Calculated properties

Mn3PtN antiperovskite by r2SCAN+rVV10 (remark: not the ground state) -> conventional cell volume 62.14 Å³, number of formula units Z 1
MgPb4S4Se (Imm2) by r2SCAN meta-GGA -> conventional cell volume 511.5 Å³, number of atoms in the cell 20
Ti2WAl3 (P-3m1) by r2SCAN meta-GGA -> volume of the unit cell 93.62 Å³, number of atoms in the cell 6
ScCoNi3As4 (P3m1) by r2SCAN+rVV10 -> volume of the unit cell (Z = 1) 137.3 Å³
rhombohedral germanium monotelluride by DFT (PBE) -> cell volume (hexagonal axes) 167.4 Å³, number of formula units Z 3
Ti2NbRh (P4/mmm) by r2SCAN meta-GGA -> unit cell volume (Z = 1) 63.80 Å³
Ti2Ni2Pd (P4/mbm) by r2SCAN meta-GGA -> cell volume 135.0 Å³, number of atoms in the cell 10
MnCoGe (P-62m) by DFT (PBEsol) -> unit cell volume (Z = 3) 112.2 Å³
ZrTa3Si4 (Pm) by PET-OMat-S (machine-learned potential) -> unit cell volume (8 atoms) 127.2 Å³
TiN2O6 (P-1) by r2SCAN+U+rVV10 -> conventional cell volume (Z = 8) 977.8 Å³
caesium selenide (P6_3/mmc) by PET-OMAD-S (machine-learned potential) -> cell volume (Z = 2) 234.6 Å³
BaGe3Se4 (Pm) by DFT (PBEsol) -> unit cell volume 201.5 Å³, number of formula units Z 1
Ti2Ru3Sn2 (R3m) by r2SCAN meta-GGA -> unit-cell volume (hexagonal axes) 357.0 Å³, number of atoms in the cell 21
TiCuB (Cmcm) by PET-OMAD-S (machine-learned potential) -> unit-cell volume 127.7 Å³, number of atoms in the cell 12, volume per atom 10.64 Å³
SnSiO4 (P6_3) by SevenNet-0 (machine-learned potential) -> conventional cell volume 241.4 Å³, number of formula units Z 2, volume per atom 20.12 Å³
MnCo3Ga4 (P4/mmm) by BEEF-vdW -> volume of the unit cell 99.71 Å³, number of atoms in the cell 8, volume per atom 12.46 Å³
Ba4Sc2Hf2O11 (Ima2) by r2SCAN meta-GGA -> cell volume V 1177 Å³, number of atoms in the cell 76
AgBeGaTe3 (P2_12_12_1) by r2SCAN+rVV10 -> cell volume (Z = 4) 680.4 Å³
BaPb2O (P4/nmm) by r2SCAN+rVV10 -> cell volume V 206.3 Å³, number of formula units Z 2, volume per atom 25.79 Å³
Co4AsO7 (F-43m) by r2SCAN+U -> unit cell volume (Z = 4) 571.7 Å³, volume per atom 11.91 Å³
BaPdO2 (P4/mmm) by DFT (PBEsol) -> cell volume V 62.61 Å³, number of formula units Z 1, volume per atom 15.65 Å³
FeSi-type rhenium monosilicide by B3LYP -> unit cell volume 112.0 Å³, number of atoms in the cell 8, volume per atom 14.00 Å³
ZnCdAl2Br8 (P1) by SevenNet-l3i5+D3(BJ) (machine-learned potential) -> cell volume V (12 atoms) 368.1 Å³
Ca6Mg3AgAu2 (Cmmm) by r2SCAN meta-GGA -> volume of the conventional unit cell (24 atoms) 657.9 Å³